{"formula": "Cd5(BO3)3F", "sg": "Cm", "xc": "DFT (r2SCAN)", "F 2p PDOS per atom integrated over occupied states": 5.8, "centre of gravity of the occupied F 2p states with respect to the top of the valence band [eV]": -3.86}
{"formula": "La5ZnIn4", "sg": "P4/mmm", "xc": "DFT (r2SCAN)", "La 5d PDOS per atom integrated over occupied states": 2.3, "occupied La 5d band center relative to the Fermi level [eV]": -1.62, "La 4f PDOS per atom integrated over occupied states": 0.1, "occupied La 4f band center relative to the Fermi level [eV]": -0.91, "Zn 3d PDOS per atom integrated over occupied states": 9.9, "occupied Zn 3d band center relative to the Fermi level [eV]": -7.11}
{"formula": "La3RhAg2", "sg": "Cmmm", "xc": "DFT (r2SCAN)", "La 5d PDOS per atom integrated over occupied states": 2.2, "occupied La 5d band center relative to the Fermi level [eV]": -1.93, "La 4f PDOS per atom integrated over occupied states": 0.2, "occupied La 4f band center relative to the Fermi level [eV]": -1.70, "Rh 4d PDOS per atom integrated over occupied states": 8.3, "occupied Rh 4d band center relative to the Fermi level [eV]": -2.35}
{"formula": "TaWSi", "sg": "Pnma", "xc": "DFT (r2SCAN)", "Ta 5d PDOS per atom integrated over occupied states": 4.1, "occupied Ta 5d band center relative to the Fermi level [eV]": -3.14, "W 5d PDOS per atom integrated over occupied states": 5.2, "occupied W 5d band center relative to the Fermi level [eV]": -3.38, "Si 3p PDOS per atom integrated over occupied states": 2.9, "occupied Si 3p band center relative to the Fermi level [eV]": -4.67}
{"formula": "C10H6N2S2", "sg": "C2/c", "xc": "r2SCAN+rVV10", "C 2p PDOS per atom integrated over occupied states": 2.6, "centre of gravity of the occupied C 2p states with respect to the top of the valence band [eV]": -5.29, "H 1s PDOS per atom integrated over occupied states": 0.7, "centre of gravity of the occupied H 1s states with respect to the top of the valence band [eV]": -6.20, "N 2p PDOS per atom integrated over occupied states": 3.5, "centre of gravity of the occupied N 2p states with respect to the top of the valence band [eV]": -3.72}
{"formula": "SrAgTe2Se4", "sg": "I-42m", "xc": "r2SCAN+rVV10", "Ag 4d PDOS per atom integrated over occupied states": 9.8, "occupied Ag 4d band center relative to the Fermi level [eV]": -3.68, "Te 5s PDOS per atom integrated over occupied states": 1.9, "occupied Te 5s band center relative to the Fermi level [eV]": -11.51, "Te 5p PDOS per atom integrated over occupied states": 3.7, "occupied Te 5p band center relative to the Fermi level [eV]": -3.62}
{"formula": "RbKBeBr4", "sg": "P21/m", "xc": "r2SCAN+rVV10", "Rb 4p PDOS per atom integrated over occupied states": 6.0, "centre of gravity of the occupied Rb 4p states with respect to the top of the valence band [eV]": -9.18, "K 3p PDOS per atom integrated over occupied states": 6.0, "centre of gravity of the occupied K 3p states with respect to the top of the valence band [eV]": -11.82, "Br 4p PDOS per atom integrated over occupied states": 5.5, "centre of gravity of the occupied Br 4p states with respect to the top of the valence band [eV]": -1.18}
{"formula": "HgCo2S4", "sg": "Fd-3m", "xc": "DFT (r2SCAN)", "Hg 5d PDOS per atom integrated over occupied states": 9.9, "centre of gravity of the occupied Hg 5d states with respect to the top of the valence band [eV]": -7.10, "Co 3d PDOS per atom integrated over occupied states": 7.6, "centre of gravity of the occupied Co 3d states with respect to the top of the valence band [eV]": -1.77, "S 3p PDOS per atom integrated over occupied states": 4.6, "centre of gravity of the occupied S 3p states with respect to the top of the valence band [eV]": -3.71}
{"formula": "Cu4ZnFeGe2S8", "sg": "Amm2", "xc": "DFT (r2SCAN)", "Cu 3d PDOS per atom integrated over occupied states": 9.7, "centre of gravity of the occupied Cu 3d states with respect to the top of the valence band [eV]": -1.98, "Zn 3d PDOS per atom integrated over occupied states": 10, "centre of gravity of the occupied Zn 3d states with respect to the top of the valence band [eV]": -7.40, "Fe 3d PDOS per atom integrated over occupied states": 6.4, "centre of gravity of the occupied Fe 3d states with respect to the top of the valence band [eV]": -2.99}
{"formula": "ScSi2", "sg": "Cmcm", "xc": "DFT (r2SCAN)", "Sc 3d PDOS per atom integrated over occupied states": 2.1, "occupied Sc 3d band center relative to the Fermi level [eV]": -2.03, "Si 3p PDOS per atom integrated over occupied states": 2.8, "occupied Si 3p band center relative to the Fermi level [eV]": -3.23}
{"formula": "CdZn2AsI3", "sg": "Pm", "xc": "r2SCAN+rVV10", "Cd 4d PDOS per atom integrated over occupied states": 10, "centre of gravity of the occupied Cd 4d states with respect to the top of the valence band [eV]": -8.25, "Zn 3d PDOS per atom integrated over occupied states": 10, "centre of gravity of the occupied Zn 3d states with respect to the top of the valence band [eV]": -6.60, "As 4s PDOS per atom integrated over occupied states": 1.8, "centre of gravity of the occupied As 4s states with respect to the top of the valence band [eV]": -10.20}
{"formula": "Ca2NiAs2", "sg": "Cmc21", "xc": "DFT (r2SCAN)", "Ni 3d PDOS per atom integrated over occupied states": 8.8, "occupied Ni 3d band center relative to the Fermi level [eV]": -2.01, "As 4s PDOS per atom integrated over occupied states": 1.8, "occupied As 4s band center relative to the Fermi level [eV]": -10.47, "As 4p PDOS per atom integrated over occupied states": 4.6, "occupied As 4p band center relative to the Fermi level [eV]": -2.32}
{"formula": "Rb2AgPbBr5", "sg": "Cmc21", "xc": "r2SCAN+rVV10", "Rb 4p PDOS per atom integrated over occupied states": 6.0, "centre of gravity of the occupied Rb 4p states with respect to the top of the valence band [eV]": -9.73, "Ag 4d PDOS per atom integrated over occupied states": 9.9, "centre of gravity of the occupied Ag 4d states with respect to the top of the valence band [eV]": -2.03, "Pb 6s PDOS per atom integrated over occupied states": 2.0, "centre of gravity of the occupied Pb 6s states with respect to the top of the valence band [eV]": -6.88}
{"formula": "Tl2AgSbCl6", "sg": "P21/c", "xc": "r2SCAN+rVV10", "Tl 6s PDOS per atom integrated over occupied states": 2.0, "centre of gravity of the occupied Tl 6s states with respect to the top of the valence band [eV]": -4.11, "Tl 6p PDOS per atom integrated over occupied states": 0.7, "Ag 4d PDOS per atom integrated over occupied states": 9.9, "centre of gravity of the occupied Ag 4d states with respect to the top of the valence band [eV]": -2.57, "Sb 5s PDOS per atom integrated over occupied states": 2.0}
{"formula": "C14H12N4O2S", "sg": "P-1", "xc": "r2SCAN+rVV10", "C 2p PDOS per atom integrated over occupied states": 2.7, "centre of gravity of the occupied C 2p states with respect to the top of the valence band [eV]": -4.94, "H 1s PDOS per atom integrated over occupied states": 0.6, "centre of gravity of the occupied H 1s states with respect to the top of the valence band [eV]": -6.10, "O 2p PDOS per atom integrated over occupied states": 4.7, "centre of gravity of the occupied O 2p states with respect to the top of the valence band [eV]": -4.31}
{"formula": "BaSbS2F", "sg": "P4/nmm", "xc": "DFT (r2SCAN)", "Ba 5p PDOS per atom integrated over occupied states": 6.0, "centre of gravity of the occupied Ba 5p states with respect to the top of the valence band [eV]": -11.76, "Sb 5s PDOS per atom integrated over occupied states": 1.9, "centre of gravity of the occupied Sb 5s states with respect to the top of the valence band [eV]": -8.57, "Sb 5p PDOS per atom integrated over occupied states": 2.0, "centre of gravity of the occupied Sb 5p states with respect to the top of the valence band [eV]": -3.50}
{"formula": "BiCu2O2(AsO4)", "sg": "Pnma", "xc": "r2SCAN+U", "As 4s PDOS per atom integrated over occupied states": 0.5, "centre of gravity of the occupied As 4s states with respect to the top of the valence band [eV]": -9.02, "As 4p PDOS per atom integrated over occupied states": 1.2, "centre of gravity of the occupied As 4p states with respect to the top of the valence band [eV]": -5.21, "O 2p PDOS per atom integrated over occupied states": 5.0, "centre of gravity of the occupied O 2p states with respect to the top of the valence band [eV]": -2.98}
{"formula": "La3Mg3Ga8", "sg": "Immm", "xc": "DFT (r2SCAN)", "La 5d PDOS per atom integrated over occupied states": 2.4, "occupied La 5d band center relative to the Fermi level [eV]": -2.33, "La 4f PDOS per atom integrated over occupied states": 0.2, "occupied La 4f band center relative to the Fermi level [eV]": -1.60, "Ga 4s PDOS per atom integrated over occupied states": 1.1, "occupied Ga 4s band center relative to the Fermi level [eV]": -6.63}
{"formula": "La4In", "sg": "I4/m", "xc": "DFT (r2SCAN)", "In 5p PDOS per atom integrated over occupied states": 2.1, "occupied In 5p band center relative to the Fermi level [eV]": -1.38}
{"formula": "YMg2Ru", "sg": "Cmcm", "xc": "DFT (r2SCAN)", "Y 4d PDOS per atom integrated over occupied states": 2.3, "occupied Y 4d band center relative to the Fermi level [eV]": -1.90, "Ru 4d PDOS per atom integrated over occupied states": 8.0, "occupied Ru 4d band center relative to the Fermi level [eV]": -1.64}
{"formula": "CuMnTe3", "sg": "P-1", "xc": "DFT (r2SCAN)", "Cu 3d PDOS per atom integrated over occupied states": 9.7, "occupied Cu 3d band center relative to the Fermi level [eV]": -2.85, "Mn 3d PDOS per atom integrated over occupied states": 5.5, "occupied Mn 3d band center relative to the Fermi level [eV]": -3.30, "Te 5s PDOS per atom integrated over occupied states": 1.9, "occupied Te 5s band center relative to the Fermi level [eV]": -11.36}
{"formula": "C13H13N3O2", "sg": "P21", "xc": "r2SCAN+rVV10", "N 2p PDOS per atom integrated over occupied states": 3.0, "centre of gravity of the occupied N 2p states with respect to the top of the valence band [eV]": -5.30}
{"formula": "RbKZnPb", "sg": "Amm2", "xc": "DFT (r2SCAN)", "Rb 4p PDOS per atom integrated over occupied states": 6.0, "centre of gravity of the occupied Rb 4p states with respect to the top of the valence band [eV]": -12.66, "K 3p PDOS per atom integrated over occupied states": 6.0, "centre of gravity of the occupied K 3p states with respect to the top of the valence band [eV]": -15.58, "Zn 3d PDOS per atom integrated over occupied states": 10, "centre of gravity of the occupied Zn 3d states with respect to the top of the valence band [eV]": -7.17}
{"formula": "Mg11Mn2O13", "sg": "Immm", "xc": "r2SCAN+U", "Mn 3d PDOS per atom integrated over occupied states": 5.2, "centre of gravity of the occupied Mn 3d states with respect to the top of the valence band [eV]": -2.60, "O 2p PDOS per atom integrated over occupied states": 5.5, "centre of gravity of the occupied O 2p states with respect to the top of the valence band [eV]": -3.81}